Computed values

GaLiO$_{2}$ [Pna2$_{1}$] by DFT-r2SCAN => calculated band-gap energy 3.97 eV [experiment: band gap 5.6 eV (orthorhombic)]
GaZn$_{2}$Rh [P6$_{3}$/mmc] by DFT-HSE06 => calculated band-gap energy 0.00 eV
InCuHf$_{4}$C$_{2}$ [P$\bar{6}$m2] by DFT-r2SCAN => calculated band-gap energy 0.00 eV
HfCu$_{2}$Ba$_{2}$Se$_{5}$ [C2/m] by DFT-HSE06 => calculated band-gap energy 0.75 eV